{"formula": "RbNiO2", "sg": "I-42d", "xc": "r2SCAN meta-GGA", "largest atomic moment [μB]": 1.64, "magnetisation [T]": 0.00, "lead of parallel spins over the best other order [meV per magnetic atom]": -237}
{"formula": "terbium iron garnet (Tb3Fe5O12)", "xc": "optB86b-vdW", "isotropic shear modulus [GPa]": 69.0, "isotropic Young's modulus [GPa]": 181, "isotropic Poisson's ratio": 0.310, "elastic constant C11 [GPa]": 253, "elastic constant C12 [GPa]": 112, "elastic constant C13 [GPa]": 112}